Calculated properties

1. P63/mmc CrSb(0001) on Cmc21 Ag5SbS4(110): r²SCAN+rVV10 shortest interfacial contact distance 2.37 angstrom, interface dipole -2.22 eV
2. NiSnTeO₆ (P-31c), (10-10) slab, terminated by NiO₂ (out of NiTeO₄), with TeO₂ (out of NiTeO₄) and Sn₂O₄ beneath, from the bulk band edges: r²SCAN+U conduction band minimum below the vacuum level 6.17 eV
3. WMo₂Te₆ (P-6m2): r²SCAN shifted to the HSE06 gap + spin-orbit coupling calculated absorption onset energy minus bandgap 0.23 eV, threshold energy for direct absorption of 10 per micrometer 1.67 eV, direct contribution to the absorption coefficient at 589 nm 30 per μm, ideal solar cell efficiency for a 0.5 μm thick absorber with direct absorption only 25.5 %
4. CeCrOS₂ (C2/m): r2SCAN Fermi-level DOS projected onto Ce 5d orbitals (per eV per Ce atom) 0.024, Fermi-level DOS projected onto Ce 4f orbitals (per eV per Ce atom) 1.99, Fermi-level DOS projected onto Cr 3d orbitals (per eV per Cr atom) 0.14, Fermi-level DOS projected onto O 2p orbitals (per eV per O atom) 0.005, Fermi-level DOS projected onto S 3p orbitals (per eV per S atom) 0.031
5. TiPtSi (Pnma), (001) surface, ending in Pt over Si: r2SCAN shift of the outer Pt atoms toward the vacuum, relative to the slab midplane -0.20 angstrom
6. C9H19ClN2O2S2Si (Pc): r²SCAN+rVV10 shifted to the HSE06 gap n at 589 nm along the indicatrix axis 26° from the crystallographic c axis 1.64, 589 nm refractive index along an indicatrix axis inclined at 12° to a 1.74, refractive index n along [010] at λ = 589 nm 1.74
7. Mn₂CoB₂ (Cmmm): PBEsol bulk modulus B_0 234 GPa
8. ZrCuAgZn (F-43m): r2SCAN 400–700 nm absorption cross section per volume of a sphere in water in the small-particle limit 18 μm²/μm³, 700–1350 nm absorption cross section per volume of a sphere in water in the small-particle limit 6.7 μm²/μm³
9. TaWTe4 (Cm): r²SCAN+rVV10 modulus of elasticity in shear 22.5 GPa, Young's modulus 58.3 GPa, Poisson's ratio 0.30, volumetric mass density 9.27 g cm⁻³, inverse volume compressibility 39.1 GPa, A^U 8.1
10. K₂ScTlI₆ (R3): MVS electron effective mass 1.59 m₀
11. InP4N7 (Pmn21): r2SCAN energy above hull (E_hull) 61 meV/atom, E_coh 4.54 eV atom⁻¹, volumetric mass density 3.93 g cm⁻³
12. Y₃Zn₂Ga₉ (Immm): r2SCAN stiffness matrix element C44 51.4 GPa, stiffness matrix element C55 55.1 GPa, stiffness matrix element C66 49.7 GPa